First-principles data

spinel ZnCr₂O₄(3 1 1), outermost layer a half layer of Cr, subsurface 3 O, from the bulk band edges
functional: r2SCAN+U
surface ionization potential: 5.88 eV

BiNiO3 (P21/m), (121) surface, ending in 3 O over O, from the bulk band edges
functional: HSE06 hybrid DFT
surface ionization potential: 6.72 eV

Rb₂OsO₂F₄(1 0 1) (#139)
functional: r2SCAN+rVV10
surface ionization potential: 5.28 eV

Sr2GeO4 (P21/m), (110) surface, 7.9 Å film
functional: AM05
surface ionization potential: 3.43 eV

BaGd₂PdO₅(0 0 1) (#127), outermost layer a half layer of O, subsurface BaPd, from the bulk band edges
functional: HSE06 hybrid DFT
surface ionization potential: 6.33 eV

TlH₂PO₄(0 0 1) (#14), outermost layer O, subsurface H, O and Tl, from the bulk band edges
functional: HSE06 hybrid DFT
surface ionization potential: 8.00 eV

rutile GeO₂(2 1 0) (#136), outermost layer O, subsurface Ge, from the bulk band edges
functional: HSE06 hybrid DFT
surface ionization potential: 9.12 eV

Ca₉Sn₃O₂(101̄0) (#164), outermost layer 2 Ca, subsurface CaSnO, 2 Ca and CaSnO, from the bulk band edges
functional: HSE06 hybrid DFT
surface ionization potential: 3.48 eV

Hg₃ZrS₂Cl₆(1 0 0) (#14), outermost layer Cl, subsurface Cl and Zr, from the bulk band edges
functional: r2SCAN+rVV10
surface ionization potential: 8.34 eV

Mg7NiO8 (P4/mmm), (201) surface, ending in half a plane of Mg2O2 over Mg2O2 and MgNiO2, from the bulk band edges
functional: HSE06 hybrid DFT
surface ionization potential: 5.78 eV

ZrSeS₂(1 0 2) (#11), outermost layer a half layer of S, subsurface a half layer of S, Zr, a half layer of S, Se, Se, a half layer of S and Zr, from the bulk band edges
functional: HSE06 hybrid DFT
surface ionization potential: 5.61 eV

PKU-5 (Al4B6O15), (10-10) surface, ending in O over B (out of BO2), O, BO (out of B4O4) and O, from the bulk band edges
functional: HSE06 hybrid DFT
surface ionization potential: 9.44 eV